Calculated properties

r2SCAN predicts that CaLaMgAg (P4mm) has a distance to the convex hull of 38 meV per atom, a cohesive energy of 2.83 eV/atom, a total DOS at the Fermi energy of 0.72 per eV per atom, a bare Sommerfeld coefficient of 6.80 mJ/(mol K²) and a theoretical density of 4.49 g/cm³.